Simulation summary

DFT-r2SCAN run on Ni₅ZnAl₂ (Cmmm) finished: D_calc = 7.57 g/cm³, energy relative to competing phases = -7 meV/atom, density of states at the Fermi energy = 0.24 per eV per atom
DFT-r2SCAN run on MnNi₂Pt₈ (C2/m) finished: D_calc = 18 g/cm³
DFT-r2SCAN run on Ca2MgAu3Ge4 (P-4m2) finished: D_calc = 7.96 g/cm³
DFT-r2SCAN run on a-Co₇₉P₂₁ (remark: a learned potential made the glass) finished: material density = 8.099 g/cm³, average coordination number = 11.935, avg. bond length = 2.474 angstrom, E_form = -0.112 eV/atom